According to r2SCAN, cubic Mg₃Ca in Fm3̄m has a lowest optical phonon frequency at Γ (imaginary shown as negative) of 169.8 cm-1, an isotropically averaged linear thermal expansion coefficient (TEC) at 300 K of 23.00 10⁻⁶/K, a mean Gruneisen parameter ⟨γ⟩ (300 K) of 1.459, a Cp (300 K) of 98.56 J/(mol K) and a standard entropy at 298.15 K of 135.08 J/(mol K).
According to r2SCAN, V6AlSb in Pm-3 has a distance to the convex hull of 62 meV atom⁻¹, a cohesive energy Ec of 4.49 eV per atom, an electronic DOS g(EF) of 1.06 per eV per atom, an unenhanced Sommerfeld coefficient γ of 20.00 mJ/(mol K²), a density of 6.61 g/cm³ and an energy of formation including the spin-orbit interaction of -0.215 eV per atom.
According to r2SCAN, TiFe4In in F-43m has a distance to the convex hull of 30 meV atom⁻¹, a cohesive energy Ec of 4.38 eV per atom, an electronic DOS g(EF) of 0.68 per eV per atom, an unenhanced Sommerfeld coefficient γ of 9.60 mJ/(mol K²) and a density of 7.74 g/cm³.
According to r2SCAN, hexagonal BaNi₂Al₉ in P6/mmm has a vibrational entropy S_vib at T = 50 K of 23 J/(mol K), a vibrational entropy S_vib at T = 100 K of 86 J/(mol K), a vibrational entropy S_vib at T = 200 K of 221 J/(mol K), a vibrational entropy S_vib at T = 298 K of 323 J/(mol K), a vibrational entropy S_vib at T = 600 K of 520 J/(mol K) and a vibrational entropy S_vib at T = 1000 K of 670 J/(mol K).
According to r2SCAN, monoclinic In₄PAs₃ in Pm has a lowest optical phonon frequency at Γ (imaginary shown as negative) of 43.19 cm-1, an isotropically averaged linear thermal expansion coefficient (TEC) at 300 K of 5.413 10⁻⁶/K, a mean Gruneisen parameter ⟨γ⟩ (300 K) of 0.693, a Cp (300 K) of 188.40 J/(mol K) and a standard entropy at 298.15 K of 292.00 J/(mol K).
At the PBEsol+DMFT level, orthorhombic Cd₂LaRh in Cmcm (+1% uniaxial deformation along [010]) shows a linear specific heat coefficient γ of 5.808 mJ/(mol K²).
At the r2SCAN level, Ba2Rh3IrSb4 in P-4m2 shows a distance to the convex hull of 48 meV atom⁻¹, a cohesive energy Ec of 4.49 eV per atom, an electronic DOS g(EF) of 0.50 per eV per atom, an unenhanced Sommerfeld coefficient γ of 11.7 mJ/(mol K²), a density of 9.05 g/cm³ and an energy of formation including the spin-orbit interaction of -0.718 eV per atom.
At the PBEsol+DMFT level, LaNiAs in I41md shows a linear specific heat coefficient γ of 5.058 mJ/(mol K²).
At the PBEsol+DMFT level, tetragonal Ti₄CoPt in P4/mmm shows a linear specific heat coefficient γ of 17.370 mJ/(mol K²).
At the r2SCAN level, CoPd3In2Se6 in P-3m1 shows a distance to the convex hull of 58 meV atom⁻¹, a cohesive energy Ec of 3.52 eV per atom, an electronic DOS g(EF) of 0.20 per eV per atom, an unenhanced Sommerfeld coefficient γ of 5.8 mJ/(mol K²) and a density of 7.30 g/cm³.
According to r2SCAN, Zr3ZnC in Cmmm has a distance to the convex hull of 82 meV atom⁻¹, a cohesive energy Ec of 5.74 eV per atom, an electronic DOS g(EF) of 0.54 per eV per atom, an unenhanced Sommerfeld coefficient γ of 6.30 mJ/(mol K²) and a density of 6.40 g/cm³.
According to r2SCAN, cubic Ho₆Cu₁₆Al₇ in Fm3̄m has a distance to the convex hull of 0.0 meV atom⁻¹, an electronic DOS g(EF) of 0.46 per eV per atom, an unenhanced Sommerfeld coefficient γ of 31.6 mJ/(mol K²) and a density of 8.03 g/cm³.
At the r2SCAN level, monoclinic NiIr in Cm shows a distance to the convex hull of 73 meV atom⁻¹, a cohesive energy Ec of 5.84 eV per atom, an electronic DOS g(EF) of 1.22 per eV per atom, an unenhanced Sommerfeld coefficient γ of 5.74 mJ/(mol K²), a density of 16.5 g/cm³ and an energy of formation including the spin-orbit interaction of 0.040 eV per atom.
At the r2SCAN level, orthorhombic CrRh₃ in Pmmn shows a distance to the convex hull of 46 meV atom⁻¹, a cohesive energy Ec of 5.06 eV per atom, an electronic DOS g(EF) of 1.10 per eV per atom, an unenhanced Sommerfeld coefficient γ of 10.36 mJ/(mol K²) and a density of 11.06 g/cm³.
According to PET-OMat, harmonic, on a structure that the potential relaxed and DFT didn't, Hf2VN4 in P63/mmc has a MLIP ratio of the top to the bottom of the first phonon gap (1 if gapless) of 1, a zero-point energy from a machine-learned potential of 65.8 meV atom⁻¹ and a vibrational contribution to the entropy at T = 298 K (ML potential) of 147.0 J/(mol K).
According to PBEsol, Pb4SeS3 in Pm-3m has an isotropically averaged linear thermal expansion coefficient (TEC) at 300 K of 23.13 10⁻⁶/K, a mean Gruneisen parameter ⟨γ⟩ (300 K) of 2.623, a Cp (300 K) of 205.04 J/(mol K) and a standard entropy at 298.15 K of 375.76 J/(mol K).
According to r2SCAN, rhombohedral Sc₄RhIr₂Ga in R3̄m has a distance to the convex hull of 21 meV atom⁻¹, a cohesive energy Ec of 5.82 eV per atom, an electronic DOS g(EF) of 0.37 per eV per atom, an unenhanced Sommerfeld coefficient γ of 7.04 mJ/(mol K²), a density of 8.96 g/cm³ and an energy of formation including the spin-orbit interaction of -0.978 eV per atom.
According to r2SCAN+U, Cu6AmO8Cl in Fm-3m has a distance to the convex hull of 0.0 meV atom⁻¹, an electronic DOS g(EF) of 0.15 per eV per atom, an unenhanced Sommerfeld coefficient γ of 5.8 mJ/(mol K²), a density of 6.57 g/cm³ and an energy of formation including the spin-orbit interaction of -1.268 eV per atom.
According to PBEsol+DMFT, tetragonal Ru₂Al₃ in I4/mmm (-1.5% uniaxial deformation along [100]) has a linear specific heat coefficient γ of 3.010 mJ/(mol K²).
At the r2SCAN level, rhombohedral Pd₃Zn₂Al₂ in R3̄m shows a distance to the convex hull of 68 meV atom⁻¹, a cohesive energy Ec of 3.86 eV per atom, an electronic DOS g(EF) of 0.24 per eV per atom, an unenhanced Sommerfeld coefficient γ of 3.92 mJ/(mol K²) and a density of 7.87 g/cm³.
According to PBEsol+DMFT, rhombohedral MgMoN₂ in R3̄m has a linear specific heat coefficient γ of 3.760 mJ/(mol K²).
At the r2SCAN level, Y7Al2Te2 in Imm2 shows a distance to the convex hull of 22 meV atom⁻¹, a cohesive energy Ec of 4.45 eV per atom, an electronic DOS g(EF) of 0.46 per eV per atom, an unenhanced Sommerfeld coefficient γ of 11.9 mJ/(mol K²), a density of 4.90 g/cm³ and an energy of formation including the spin-orbit interaction of -0.761 eV per atom.
According to PBEsol+DMFT, tetragonal Ti₂MoAl₅ in I4/mmm has a linear specific heat coefficient γ of 20.336 mJ/(mol K²).
According to r2SCAN, rhombohedral Sc₂Cu₂Zn₁₅ in R3̄m has a distance to the convex hull of 21 meV atom⁻¹, a cohesive energy Ec of 2.20 eV per atom, an electronic DOS g(EF) of 0.36 per eV per atom, an unenhanced Sommerfeld coefficient γ of 16.1 mJ/(mol K²) and a density of 7.16 g/cm³.
According to r2SCAN, hexagonal HfRhGe in P6̄2m has a distance to the convex hull of 9 meV atom⁻¹, a cohesive energy Ec of 6.15 eV per atom, an electronic DOS g(EF) of 0.56 per eV per atom, an unenhanced Sommerfeld coefficient γ of 3.99 mJ/(mol K²), a density of 12.02 g/cm³ and an energy of formation including the spin-orbit interaction of -0.925 eV per atom.
According to PBEsol+DMFT, monoclinic NiNb₂S₄Se₂ in C2/m has a linear specific heat coefficient γ of 4.509 mJ/(mol K²).
According to PBEsol+DMFT, A15 Nb₃In has a linear specific heat coefficient γ of 23.188 mJ/(mol K²).
According to r2SCAN, monoclinic Ba₄BiIr₃O₁₂ in C2/m has a distance to the convex hull of 1 meV atom⁻¹, a cohesive energy Ec of 5.17 eV per atom, an electronic DOS g(EF) of 0.21 per eV per atom, an unenhanced Sommerfeld coefficient γ of 10.0 mJ/(mol K²), a density of 8.43 g/cm³ and an energy of formation including the spin-orbit interaction of -1.866 eV per atom.
According to PBEsol+DMFT, tetragonal V₄MoC₄ in I4/m has a linear specific heat coefficient γ of 12.762 mJ/(mol K²).
According to r2SCAN, harmonic, MgAgSb in I-4c2 has an upper edge divided by lower edge of the lowest-frequency gap in the r2SCAN phonon spectrum (set to 1 without a gap) of 1.09, a zero-point energy EZP from r2SCAN phonons of 22.6 meV atom⁻¹ and a DFT (r2SCAN) vibrational entropy at T = 298 K of 126.3 J/(mol K).
According to r2SCAN, cubic Y₃Al in Pm3̄m has a lowest optical phonon frequency at Γ (imaginary shown as negative) of 115.3 cm-1, an isotropically averaged linear thermal expansion coefficient (TEC) at 300 K of 13.23 10⁻⁶/K, a mean Gruneisen parameter ⟨γ⟩ (300 K) of 1.337, a Cp (300 K) of 101.08 J/(mol K) and a standard entropy at 298.15 K of 162.64 J/(mol K).
According to r2SCAN, tetragonal NdOsSi₃ in I4mm has a vibrational entropy S_vib at T = 50 K of 12.5 J/(mol K), a vibrational entropy S_vib at T = 100 K of 45.0 J/(mol K), a vibrational entropy S_vib at T = 200 K of 103.0 J/(mol K), a vibrational entropy S_vib at T = 298 K of 145.5 J/(mol K), a vibrational entropy S_vib at T = 600 K of 227.5 J/(mol K) and a vibrational entropy S_vib at T = 1000 K of 290.5 J/(mol K).